Calculated properties

Crystal  Symmetry  Method  Conventional cell volume [Å³]  Number of formula units Z  Volume per atom [Å³]
cubic Ni20Ga3B6  Fm-3m  r²SCAN  1123  4  9.680
trigonal Ga3InAs4  P3m1  GFN1-xTB (tight binding)  194.5  1  24.31